DFT results

Crystal & Symmetry & Case & Functional & ΔH_f (E_F = E_VBM + E_g/2) [eV] \\
\hline
SrIn2P2 & P63/mmc, No. 194 & missing In atom, at the chemical potential limit most favorable to the defect & r2SCAN+rVV10 with HSE06 band edges & 1.71 \\